DFT results

Fe6Sn in R-3m, no. 166 was studied in r2SCAN, where its calculated band gap equals 0.00 eV.